DFT results

At the DFT-r2SCAN level, recoil-free γ-ray resonance absorption by iridium-193 in Ir3Zn2Si [Cmmm] shows a mean isomer shift against Ir metal of -1.03 mm/s.

At the DFT-r2SCAN level, recoil-free γ-ray resonance absorption by iridium-193 in Ir3Pd [I4/mmm] shows a mean isomer shift against Ir metal of 0.03 mm/s.

At the DFT-r2SCAN level, recoil-free γ-ray resonance absorption by iridium-193 in La2FeIr4P3 [P-4m2] shows a mean isomer shift against Ir metal of -0.08 mm/s.

According to DFT-r2SCAN, recoil-free γ-ray resonance absorption by iridium-193 in Sr2Ir2CuSi3 [Amm2] has a mean isomer shift against Ir metal of -0.10 mm/s.

According to DFT-r2SCAN, recoil-free γ-ray resonance absorption by iridium-193 in Sr2MgIr4Sb3 [P-4m2] has a mean isomer shift against Ir metal of -0.41 mm/s.

According to DFT-r2SCAN, recoil-free γ-ray resonance absorption by iridium-193 in Nb2RhIr3 [Cmmm] has a mean isomer shift against Ir metal of 0.82 mm/s.

At the DFT-r2SCAN level, recoil-free γ-ray resonance absorption by iridium-193 in MgZr2Ir3 [P4/mmm] shows a mean isomer shift against Ir metal of 0.94 mm/s.

At the DFT-r2SCAN level, recoil-free γ-ray resonance absorption by iridium-193 in ReIr2 [Cmcm] shows a mean isomer shift against Ir metal of 0.37 mm/s.